We ran DFT-HSE06 on RbMoBr₆ (R3̄m, no. 166) and found that its total spin moment is 1.00 μB/formula unit.
We ran DFT-PBEsol on CoAg (P6̄m2, no. 187) (remark: another spin order may be lower) and found that its net magnetisation is 1.68 μB per formula unit.
When MnSnF₆ (R3̄, no. 148) is calculated with r2SCAN+U, the total magnetic moment per formula unit is 0.00 μB.
We ran DFT-PBE on MnLi (Pm3̄m, no. 221) (remark: not the ground state) and found that its magnetic moment is 3.68 μB/formula unit.
We ran r2SCAN+rVV10 on Fe₂SBr₂ (Pnma, no. 62) and found that its total spin moment is 0.00 μB/formula unit.
We ran r2SCAN+rVV10 on NbTe₃I (P1̄, no. 2) and found that its magnetic moment per formula unit is 0.00 μB.
When AlVO₄ (P2/c, no. 13) is calculated with r2SCAN+rVV10, the magnetic moment is 0.00 μB/formula unit.
When Co₆GeSi₅ (Pmm2, no. 25) is calculated with DFT-PBEsol (remark: another spin order may be lower), the magnetic moment is 2.27 μB per formula unit.
When Na₄LiCoO₄ (Pmn2₁, no. 31) is calculated with PBE+U, the total spin moment is 0.00 μB per formula unit.
When RbAgSiP₂ (Fmmm, no. 69) is calculated with DFT-r2SCAN, the total spin moment is 0.00 μB/formula unit.
We ran DFT-PBE on YSb₂O₄Cl (P2₁/c, no. 14) and found that its magnetic moment is 0.00 μB/formula unit.
When Eu₂CuGe₄O₁₂ (P1̄, no. 2) is calculated with r2SCAN+U, the magnetic moment is 13.00 μB/formula unit.
We ran r2SCAN+rVV10 on TlBS2 (R-3m) and found that its magnetic moment is 0.00 μB per formula unit.
We ran DFT-r2SCAN on Zr₃VFe₈ (P3m1, no. 156) and found that its total magnetic moment is 13.75 μB per formula unit.
We ran mBEEF on HfRuCo₄ (F4̄3m, no. 216) and found that its magnetic moment is 7.28 μB/formula unit.
We ran r2SCAN+rVV10 on Ge₃Te₂Se (P3m1, no. 156) and found that its total magnetic moment per formula unit is 0.00 μB.